Calculations on Ta7W [#10] with PET-OMat-S (machine-learned potential) yield a unit cell volume (Z = 1) of 143.6 Å³.

Calculations on SrLa2Fe3O9 [P21/c] with r²SCAN+U yield a unit cell volume of 715.8 Å³ and a number of atoms in the cell of 60.

With r2SCAN, we obtain for B3F5O2 [#9] a unit cell volume (Z = 4) of 454.8 Å³.

With PBEsol, we obtain for AgF6IrRb2 [#225] a unit cell volume of 660.2 Å³, a number of formula units Z of 4 and a volume per atom of 16.51 Å³.

Calculations on Cs2Tl2Te2S [P-1] with PBEsol yield a unit cell volume (Z = 1) of 282.4 Å³.

With r²SCAN+U, we obtain for CoNbO7Sr3 [#110] a unit cell volume (Z = 8) of 1295 Å³.

With r2SCAN, we obtain for orthorhombic lanthanum rhodate a unit cell volume of 250.6 Å³, a number of atoms in the cell of 20 and a volume per atom of 12.53 Å³.

Calculations on Mn3Ir [P63/mmc] with LDA yield a unit cell volume (Z = 2) of 88.16 Å³.

With PET-OMat-S (machine-learned potential), we obtain for Ga2LaMgNi2 [#164] a unit cell volume (6 atoms) of 109.7 Å³.

With PBEsol, we obtain for PtTa8 [#139] a unit cell volume of 311.2 Å³ and a number of formula units Z of 2.

Calculations on O7Ti12 [#149] with r2SCAN yield a unit cell volume of 219.6 Å³ and a number of formula units Z of 1.

Calculations on In3Sc [#139] with PBEsol yield a unit cell volume (Z = 2) of 178.7 Å³.

Calculations on RaAg2GeS4 [I-42m] with r2SCAN yield a unit cell volume of 391.5 Å³, a number of atoms in the cell of 16 and a volume per atom of 24.47 Å³.

With r2SCAN, we obtain for CHgNb2Te2 [#164] a unit cell volume (6 atoms) of 133.9 Å³.

With HSE06, we obtain for Cr2O8Rb2Sr [#166] a unit cell volume (hexagonal axes) of 636.5 Å³ and a number of formula units Z of 3.

Calculations on Al3Co2Cu [#123] with AM05 yield a unit cell volume of 70.62 Å³, a number of atoms in the cell of 6 and a volume per atom of 11.77 Å³.